Calculated properties

## orthorhombic Ca1 La2 Mg3 Ni4 [#21], constrained to the CaMg₃La₂Pt₄ lattice
hybrid DFT (HSE06) results
density of states within about 0.2 eV of the Fermi energy: 0.518 states/eV per atom

## Ni₃Ge on diamond(110)
r2SCAN with HSE06 band edges results
remark: this method failed its lab check
n-type Schottky barrier: 4.28 eV
p-type Schottky barrier: 1.02 eV